Computed values

crystal, symmetry, system, method, result, lab value
AcMg2In2, I4/mmm, -, r²SCAN, resistivity times mean free path along worst axis 32.6 ×10⁻¹⁶ Ω m², -
Sm3NiAlS7, P63, -, r²SCAN, bulk modulus 66 GPa, -
BeCdSn₂P₄ (beryllium cadmium tin phosphide), I4̄, "(101) surface plane, half a plane of Cd termination above P, from the bulk band edges", r²SCAN, surface ionization energy 5.0 eV, -
Li₂SrP₂O₇, R32, -, r²SCAN, energy above hull 61 meV/atom; cohesive energy 5.34 eV/atom; density 2.68 g/cm³, -
Sc2NiGeSi, C2/m, "(20-1) surface, ending in Sc over Si", r²SCAN, tensile surface stress averaged over directions 0.3 N/m, -
Pb₇SnTe₈ (lead tin telluride), Fm3̄m, "(110) surface plane, half a plane of Pb₄Te₄ termination above Pb₃SnTe₄", r2SCAN+rVV10, outer atoms move out from slab middle (Te) -0.05 Å; outer atoms move out from slab middle (Pb) -0.31 Å, -
Mg-Zn-In compound MgZn₂In, Amm2, -, r²SCAN, field gradient Vzz (Mg) -0.59 ×10²¹ V/m²; field gradient's asymmetry (Mg) 0.11; quadrupole coupling size (Mg) 2.84 MHz; highest NQR line (Mg) 0.849 MHz; field gradient Vzz (In) 6.67 ×10²¹ V/m²; field gradient's asymmetry (In) 0.35, -
tetragonal AgGaS₂, -, -, r2SCAN+rVV10, bulk modulus 72 GPa, bulk modulus 60 GPa (chalcopyrite)
La₂Pd₄GaP₃ (lanthanum palladium gallium phosphide), P4̄m2, -, r²SCAN, field gradient Vzz (La) -4.97 ×10²¹ V/m²; field gradient's asymmetry (La) 0.44; quadrupole coupling size (La) 24.7 MHz; highest NQR line (La) 5.19 MHz; field gradient Vzz (Ga) -8.65 ×10²¹ V/m²; field gradient's asymmetry (Ga) 0.00, -
Ra₃Ge₂Si₂Se, I4cm, -, r2SCAN+rVV10, magnetic moment 0.0 μB per atom, -
ordered TaW₄.₅Mo₀.₅, P3̄m1, -1.6% isotropic strain within the (112̄0) plane, PBEsol, volume 16 Å³ per atom, -
Tl₂SrCaBr₆ (thallium strontium calcium bromide), R3, -, r2SCAN shifted to the HSE06 gap+SOC, onset of direct absorption at 1 per μm 4.67 eV; calculated onset above band gap 0.12 eV; onset of direct absorption at 10 per μm 4.67 eV; direct absorption at 589 nm 0.00 per μm; efficiency of an ideal solar cell 0.5 μm thick by direct absorption 0.0 %, -